Calculated properties

We ran r2SCAN on monoclinic CaMg5Bi3 (P2/m, no. 10) and found that its formation energy per atom is -0.44 eV per atom. When orthorhombic RbK2AlAs2 (Ibam, no. 72) is calculated with r2SCAN+rVV10, the convex hull distance ΔE_hull is 23 meV/atom, the E_coh per atom is 2.73 eV per atom and the volumetric mass density is 2.95 g/cm^3. We ran r2SCAN on triclinic CaSi2O5 (P-1, no. 2) and found that its specific heat c at T = 300 K is 0.731 kJ/(kg K). We ran r2SCAN on tetragonal Ba4SnP (P4/mmm, no. 123) and found that its saturation magnetization is 0.041 T and its spin polarization at the Fermi level is 21 %. We ran r2SCAN on hexagonal ZrAuZn (P6_3/mmc, no. 194) and found that its mean atoms-in-molecules (AIM) basin volume for Zr is 14.7 Å³, its mean atoms-in-molecules (AIM) basin volume for Au is 23.8 Å³ and its mean atoms-in-molecules (AIM) basin volume for Zn is 14.1 Å³. When orthorhombic Ti4PdZn3 (Pmma, no. 51) is calculated with r2SCAN, the n(Ti 3d) per atom summed over filled states is 3.1, the occupied Ti 3d band center relative to the Fermi level is -1.53 eV, the n(Pd 4d) per atom summed over filled states is 9.3, the occupied Pd 4d band center relative to the Fermi level is -3.75 eV, the n(Zn 3d) per atom summed over filled states is 9.9 and the occupied Zn 3d band center relative to the Fermi level is -7.28 eV. When triclinic KCuHg2Cl8 (P-1, no. 2) is calculated with r2SCAN+rVV10, the convex hull distance ΔE_hull is 62 meV/atom, the E_coh per atom is 2.40 eV per atom, the volumetric mass density is 3.95 g/cm^3 and the formation enthalpy with spin-orbit coupling is -0.975 eV per atom. When monoclinic VP2O7 (C2/c, no. 15) (absolute temperature 600 K) is calculated with r2SCAN+U, the a-axis lattice thermal conductivity is 3.7 W/m·K, the LTC along the b-axis is 3.6 W/m·K and the lattice thermal conductivity κl in the c direction is 3.9 W/m·K. When amorphous ZnO-HfO2 (molar ratio 78:22) is calculated with r2SCAN+rVV10 (remark: a learned potential made the glass), the gravimetric density is 6.740 g/cm^3, the Young's modulus is 97.614 GPa, the mean number of nearest neighbours around a cation is 4.603, the mean bond length is 2.016 angstrom and the formation energy is -2.164 eV per atom. We ran r2SCAN+rVV10 on monoclinic RbAcSiSe4 (P2_1/m, no. 11) and found that its V/N is 30.7 A^3/atom. When tetragonal PbSn2Mg2Te5 (I4mm, no. 107) is calculated with PBEsol (remark: doubtful: the gap is so narrow that the bands may be inverted), the average electron effective mass is 0.33 m_0. When rhombohedral CaSc3(BO3)4 (R32, no. 155) is calculated with r2SCAN, the rms vibrational amplitude of calcium along a single axis at T = 298 K is 0.105 angstrom, the rms vibrational amplitude of scandium along a single axis at T = 298 K is 0.076 angstrom, the rms vibrational amplitude of boron along a single axis at T = 298 K is 0.079 angstrom and the rms vibrational amplitude of oxygen along a single axis at T = 298 K is 0.097 angstrom. We ran r2SCAN on Sc3IrO (Cmcm) and found that its density of states at the Fermi level is 0.68 per eV per atom. We ran HSE06 on Ba4AuSbI2 (P2/m) and found that its theoretical bandgap is 0.00 eV. We ran r2SCAN on orthorhombic Dy3Fe2Si3 (Cmcm, no. 63) and found that its formation energy per atom is -0.65 eV per atom. When cubic V4Re3Os (Im-3m, no. 229) is calculated with phonons alone in r2SCAN, at 300 K, the mean free path of conduction electrons at 300 K with the r2SCAN meta-GGA is 9.8 nm.